At the r2SCAN+rVV10 level, Zr(CN<sub>2</sub>)<sub>2</sub> (P4/nbm) shows a unit-cell volume of 159.6 Å³ and a number of atoms in the cell of 14.